DFT results

LiCuNi2O6 (R3) / r2SCAN+rVV10 / energy difference ΔE = E(AFM) − E(FM) with both states in the same structure: 11.5 meV per magnetic atom / shift in FM stabilisation energy relative to antiparallel order for each 1% of volume expansion: 0.44 meV per magnetic atom / volume change on going from antiparallel to parallel spin order: 0.04 % / local moment size ratio mFM/m_AFM: 1.10
RbCo2F6 (F-43m) / r2SCAN+U / energy difference ΔE = E(AFM) − E(FM) with both states in the same structure: -108.1 meV per magnetic atom / shift in FM stabilisation energy relative to antiparallel order for each 1% of volume expansion: 3.09 meV per magnetic atom / volume change on going from antiparallel to parallel spin order: 0.86 % / local moment size ratio mFM/m_AFM: 1.03
Li11Mn2Rh7O20 (P-1) / r2SCAN+U / energy difference ΔE = E(AFM) − E(FM) with both states in the same structure: -1.0 meV per magnetic atom / shift in FM stabilisation energy relative to antiparallel order for each 1% of volume expansion: -0.12 meV per magnetic atom / volume change on going from antiparallel to parallel spin order: -0.01 % / local moment size ratio mFM/m_AFM: 1.00
Ca4MnO5 (C2/m) / r2SCAN+U / energy difference ΔE = E(AFM) − E(FM) with both states in the same structure: -3.2 meV per magnetic atom / shift in FM stabilisation energy relative to antiparallel order for each 1% of volume expansion: 0.21 meV per magnetic atom / volume change on going from antiparallel to parallel spin order: 0.02 % / local moment size ratio mFM/m_AFM: 1.00
BiCu3O2(SeO3)2Cl francisite / r2SCAN+rVV10 / energy difference ΔE = E(AFM) − E(FM) with both states in the same structure: -0.1 meV per magnetic atom / shift in FM stabilisation energy relative to antiparallel order for each 1% of volume expansion: 0.01 meV per magnetic atom / local moment size ratio mFM/m_AFM: 1.00 / volume change on going from antiparallel to parallel spin order: 0.00 %